Computed values

Within r²SCAN+U, Bi₂CuO₄ (space group I4cm) is found to have a zz component of the Bi electric-field-gradient tensor in its principal axis system of -41.1 ×10²¹ V/m², a bismuth electric field gradient (EFG) asymmetry parameter of 0.42, a Bi quadrupolar coupling constant CQ (absolute value) of 420 MHz, a highest Bi NQR frequency of 69.0 MHz, a zz component of the Cu electric-field-gradient tensor in its principal axis system of -4.12 ×10²¹ V/m² and a copper electric field gradient (EFG) asymmetry parameter of 0.00.